[PBE+D3(BJ)] ordered TiS0.5Se1.5 in No. 156: unit cell volume = 122.5 Å³, number of atoms in the cell = 6